Simulation summary

SrPb2Bi (Cmcm); r2SCAN+rVV10; density 8.99 g/cm³; energy above competing phases 75 meV/atom; cohesive energy 3.09 eV/atom; states at Fermi level 0.42 per eV per atom
monoclinic Pa2Br5 (P2_1/m); HSE06; computed least direct gap 1.21 eV
tetragonal V4FeRh (P4/mmm); r²SCAN; magnetisation 0.17 T; spin polarisation at Fermi level 39 %
monoclinic C8H12BrN3O3S (P2_1); r2SCAN+rVV10; bulk modulus 18 GPa
orthorhombic La2Ti2O7 (Cmc2_1); r²SCAN; nearest neighbours (Ti–O) 1.78 Å; nearest neighbours (La–O) 2.42 Å
tetragonal Ag2InAlSe4 (I-4); the RPA on formation and cohesion (on r2SCAN's orbitals) (remark: from fcc In); formation energy by the RPA -0.637 eV per atom
KNaSmTaO5 (P4/nmm); r²SCAN (remark: 4f levels left out); gap slope with pressure 14.1 meV/GPa; computed gap slope with log volume -1.18 eV; computed least direct gap slope with log volume -1.19 eV; hydrostatic bulk modulus 84.1 GPa
orthorhombic KNH2SO3 (Pbcm); HSE06; computed band gap 7.15 eV
MgSc2Fe (P4/mmm), +2% biaxial strain in the (001) plane, other dimensions held; revTPSS (remark: doubtful); mean Fermi velocity 3.242 10⁵ m/s
monoclinic Pb2O3 (P2_1/c); HSE06; computed band gap 2.07 eV
monoclinic ScGaO3 (C2/c), n-type carriers; HSE06 + SOC; Seebeck coefficient at 900 K (doping 1e+18 per cm³) -551 μV/K; Seebeck coefficient at 900 K (doping 1e+19 per cm³) -354 μV/K; Seebeck coefficient at 900 K (doping 1e+20 per cm³) -172 μV/K; Seebeck coefficient at 900 K (doping 1e+21 per cm³) -69 μV/K
tetragonal Zn3BeS4 (I-42m); r²SCAN; rms displacement along one axis at 298 K (Zn) 0.096 Å; rms displacement along one axis at 298 K (Be) 0.094 Å; rms displacement along one axis at 298 K (S) 0.083 Å
hexagonal Tb(10-10) on top of orthorhombic PdSi(011); r2SCAN+rVV10; work of separation 3.86 J/m²; shortest distance across 2.85 Å; contact potential -1.39 eV
orthorhombic CN (Pnnm); r²SCAN; computed smallest direct gap 4.970 eV
orthorhombic Zr2S (Pnnm); r²SCAN; density 6.36 g/cm³; energy above competing phases -4 meV/atom; cohesive energy 6.03 eV/atom; states at Fermi level 0.55 per eV per atom
orthorhombic Ca3Rh6Ge5 (Pmmn); r²SCAN; resistivity times mean free path along worst axis 78.5 ×10⁻¹⁶ Ω m²
monoclinic P4S6 (P2_1/m); r2SCAN+rVV10; elastic constant (C11) 23.5 GPa; elastic constant (C12) 7.6 GPa; elastic constant (C13) 7.1 GPa; elastic constant (C22) 28.8 GPa; elastic constant (C23) 5.9 GPa; elastic constant (C33) 19.3 GPa
orthorhombic Rb2K2SeS (Pmn2_1), -1% isotropic strain within the (010) plane; r²SCAN (remark: without LO-TO splitting); top optical phonon 193 cm⁻¹
Zr2MnSi2 (P4/mbm); r²SCAN; plasma frequency 2.78 eV; rms Fermi velocity 3.08 ×10⁵ m/s; resistivity times mean free path 21.1 ×10⁻¹⁶ Ω m²; lowest plasma frequency 2.34 eV; highest plasma frequency 2.97 eV; resistivity times mean free path along best axis 18.4 ×10⁻¹⁶ Ω m²
rhombohedral Sr3Au4 (R-3); r²SCAN; field gradient Vzz (Sr) -2.36 ×10²¹ V/m²; field gradient's asymmetry (Sr) 0.72; quadrupole coupling size (Sr) 17.4 MHz; highest NQR line (Sr) 2.78 MHz
monoclinic Ba3Mg2Sb4 (C2/m), free holes; HSE06 + SOC; Seebeck coefficient at 600 K (doping 1e+18 per cm³) -17 μV/K; Seebeck coefficient at 600 K (doping 1e+19 per cm³) -8 μV/K; Seebeck coefficient at 600 K (doping 1e+20 per cm³) 59 μV/K
monoclinic LiMnO2; MACE-MPA-0 (machine-learned potential) (remark: not the ground state); lowest optical phonon at the zone centre (negative if imaginary) 35.61 cm⁻¹
orthorhombic La2HfSe5 (Pnma); r²SCAN; hole mass (along c) 0.34 m_e; hole mass (along b) 0.51 m_e; hole mass (along a) 1.2 m_e
trigonal Ru6Al4CuNi (P3m1); PET-OMat-S (machine-learned potential); shear modulus (Hill average) 78.99 GPa; Young's modulus (Hill average) 207.5 GPa; elastic constant C11 320.9 GPa; elastic constant C12 120.3 GPa; elastic constant C13 116.8 GPa; elastic constant C33 320.3 GPa
BaAc2ZnO5 (I4/mcm); r²SCAN; electrons per atom (filled shells, Ba 5p) 5.9; band centre from the valence band top (filled shells, Ba 5p) -11.38 eV; electrons per atom (filled shells, Zn 3d) 9.9; band centre from the valence band top (filled shells, Zn 3d) -4.76 eV; electrons per atom (filled shells, Ac 6d) 1.1; band centre from the valence band top (filled shells, Ac 6d) -2.19 eV
hexagonal Rb2GeSi3O9 (P6_3/m); r²SCAN; mean Bader charge (Rb) 0.88 e; mean Bader charge (Ge) 2.70 e; mean Bader charge (Si) 3.33 e; mean Bader charge (O) -1.60 e
orthorhombic CrNiRhIr (Pmm2); r²SCAN; magnetisation 0.13 T; spin polarisation at Fermi level 57 %
cubic MgTiRhAl (F-43m); PET-OMat-S+D3(BJ) (machine-learned potential); longitudinal speed of sound in a polycrystal 6.375 km/s; transverse speed of sound in a polycrystal 3.479 km/s; elastic Debye temperature 471.1 K
BiMgCo3O8 (R-3m); r2SCAN+U; rms displacement along one axis at 0 K (Bi) 0.027 Å; rms displacement along one axis at 0 K (Mg) 0.050 Å; rms displacement along one axis at 0 K (Co) 0.032 Å; rms displacement along one axis at 0 K (O) 0.050 Å
trigonal CaMg5Sb4 (P-3m1); r2SCAN+rVV10; rms displacement at 298 K (Ca, c) 0.108 Å; rms displacement at 298 K (Ca, perpendicular to c) 0.115 Å; rms displacement at 298 K (Mg, c) 0.125 Å; rms displacement at 298 K (Mg, perpendicular to c) 0.126 Å; rms displacement at 298 K (Sb, c) 0.102 Å; rms displacement at 298 K (Sb, perpendicular to c) 0.108 Å
monoclinic InGaZnO4 (P2/m), tin dopant on an indium site adjacent to a gallium-site vacancy (Sn_In–V_Ga), ordered alloy; HSE06 (remark: v_Ga(-2) can rearrange into a lower defect; v_Ga can rearrange into a lower defect); binding energy (positive if they attract) (Sn_In(+1) + v_Ga(-2) → Sn_In–v_Ga(-1)) 0.73 eV
orthorhombic LaCuAu3 (Cmcm); r²SCAN; width of hyperbolic range 0.00 eV; mean interband ε2 from 800 to 2500 nm 41